When SrAg2GeSeS3 [No. 1] is calculated with HSE06 + SOC, the Seebeck coefficient at zero doping and 600 K with 1/τ(E) ∝ DOS(E) is -606 uV/K and the Seebeck coefficient at zero doping and 900 K with 1/τ(E) ∝ DOS(E) is -351 uV/K.
When Ba3Rh7B2 [R-3m] is calculated with r2SCAN, the spectral reflectance R(λ) at 450 nm is 45 %, the spectral reflectance R(λ) at 550 nm is 51 %, the spectral reflectance R(λ) at 633 nm is 56 % and the spectral reflectance R(λ) at 650 nm is 56 %.
We ran r2SCAN+rVV10 on NbAs(001) covered by VH2(111) and found that its d_min (film–substrate) is 1.92 Å.
When LuMn4Al8 [No. 139] is calculated with r2SCAN, the magnetization M is 0.00 μB per atom.
We ran r2SCAN+U on Mn3NpO6F2 [No. 12] and found that its valence band effective density of states Nv at 300 K is 1.5e+20 cm^-3, its spacing between the uppermost valence band and the next one of like spin is 0.39 eV and its splitting between the highest spin-up and highest spin-down valence states is 1.70 eV.
When dihafnium sulfide [No. 164] is calculated with PBEsol + SOC, the plasma frequency along the a axis is 2.7 eV and the plasma energy along the c axis is 4.1 eV.
We ran r2SCAN on the (01-12) Ba2CoRhGa6 surface [No. 166] (top layer half a layer of Ba, then 2 Ga) and found that its workfunction is 2.94 eV.
We ran PBEsol on calcium pyroarsenate [No. 2] (remark: doubtful: two programs disagree under PBEsol) and found that its theoretical direct band gap is 3.618 eV.
We ran HSE06 on Li2FeP2O7 [No. 15] and found that its maximum absolute local magnetic moment on Fe (atomic-sphere integration) is 3.44 μ_B.
When the cubic ZnS(110)/ZrSe3(001) interface, fit 2 is calculated with r2SCAN+rVV10 with HSE06 band edges, the valence band offset ΔEv (positive if lower in the substrate) is -0.965 eV and the conduction band offset ΔEc (positive if lower in the substrate) is 1.49 eV.
We ran r2SCAN on pyrochlore lanthanum zirconate (300 K) and found that its median mean free path of heat-carrying phonons is 20 nm, its median vg of heat-carrying phonons is 3.4 km s⁻¹ and its thermal-conductivity-weighted median phonon lifetime is 5.0 ps.
When C12H10Cu3N36O2 [No. 2] is calculated with r2SCAN+rVV10, the elastic shear modulus is 19.0 GPa, the Young's modulus is 49.5 GPa, the Poisson ratio is 0.30, the density ρ is 2.38 g/cm3, the B is 33.4 GPa and the universal anisotropy factor AU is 4.3.